First-principles data

crystal & space group & method & occupied Te 5p band center relative to the Fermi level [eV] & selenium 4p occupation number per atom & occupied Se 4p band center relative to the Fermi level [eV] \\
\hline
Y$_6$P$_3$TeSe$_2$ & C2/m & r²SCAN & -4.14 & 4.7 & -4.52 \\